PBEsol gives tetragonal Ir$_2$Si$_2$U in I4/mmm a magnetic moment of 0.00 μB/formula unit.
r2SCAN predicts that rhombohedral Hf$_2$Se$_2$Si in R-3m has a magnetic moment of 0.00 μB/formula unit.
r2SCAN predicts that TiTa3N6 in Cmcm has a magnetic moment of 0.00 μB/formula unit.
r2SCAN gives t-zirconium(IV) oxide a magnetic moment of 0.00 μB/formula unit.
r²SCAN+D3(BJ)-ATM predicts that tetragonal CuO$_4$Sc$_2$ in P4/ncc (remark: not the ground state) has a magnetic moment of 1.00 μB/formula unit.
revTPSS predicts that Ta2Mo2Se5Te3 in P3m1 has a magnetic moment of 0.01 μB/formula unit.
r2SCAN gives monoclinic NaO$_4$Pu in P2$_1$/c a magnetic moment of 0.00 μB/formula unit.
r²SCAN+U predicts that hexagonal NiO$_3$Ra in P6$_3$/mmc has a magnetic moment of 0.00 μB/formula unit.
r²SCAN+U predicts that triclinic FeO$_9$P$_3$Rb in P1 has a magnetic moment of 0.00 μB/formula unit.
r²SCAN+rVV10 predicts that orthorhombic As$_2$Ba$_2$Zn in Ibam has a magnetic moment of 0.00 μB/formula unit.
HSEsol predicts that L12 FePd3 in Pm-3m has a magnetic moment of 4.66 μB/formula unit.
r²SCAN+rVV10 predicts that hexagonal AgGeLi$_3$ in P6$_3$/mmc has a magnetic moment of 0.00 μB/formula unit.
r²SCAN+rVV10 gives RbKGe2Cl6 in P21/c, monoclinic a magnetic moment of 0.00 μB/formula unit.
r²SCAN+rVV10 gives tetragonal Cl$_2$Tl in I4/mcm a magnetic moment of 0.00 μB/formula unit.
LDA predicts that trigonal MoSe$_6$SnV in P3m1 (remark: another spin order may be lower) has a magnetic moment of 0.98 μB/formula unit.
r2SCAN predicts that orthorhombic CaCuP$_3$ in P2$_1$2$_1$2$_1$ has a magnetic moment of 0.00 μB/formula unit.